Ba4Sr3In (space group P4/mmm) | r2SCAN meta-GGA | magnetic moment 0.00 μB/atom